compound, space group, method, energy above hull [meV/atom], cohesive energy [eV/atom], states at Fermi level [per eV per atom], unenhanced Sommerfeld coefficient [mJ/(mol K²)], density [g/cm³]
Zn2Ga5Al2, Ima2, r2SCAN meta-GGA, 99, 2.60, 0.32, 6.75, 5.61
Sc2CuAl3, Pmm2, r2SCAN meta-GGA, 51, 4.25, 0.59, 8.40, 3.68